Calculated properties

With LDA, we obtain for tetragonal FeCuGa2 (space group #123) (+2.4% uniaxial strain along [001]) (remark: doubtful: it relaxed to a cell whose proportions differ from the given one's by over 8%) a μ_orb of the most magnetic element of 0.043 μB, a strain energy of 1.427 meV/atom and a uniaxial stress (tension positive) of -0.313 GPa.
Calculations on alpha-Fe (-1.6% uniaxial strain along [111]) with LDA yield a μ_orb of the most magnetic element of 0.055 μB, a strain energy of 3.878 meV/atom and a uniaxial stress (tension positive) of -7.039 GPa.